Calculated properties

Sc2Al (P63/mmc, no. 194)
functional: r2SCAN+rVV10
spin moment per Sc atom: 0.31 Bohr magnetons